DFT results

## hexagonal PtLi$_{2}$Si$_{3}$ (P6$_{3}$/mmc)
r²SCAN results
solar absorptance α$_{s}$ (opaque): 47 %
daylight transmittance of a 10 nm film: 16 %
hyperbolic spectral bandwidth Δ(ħω): 0.00 eV
mean imaginary part of the interband dielectric function from 800 to 2500 nm: 11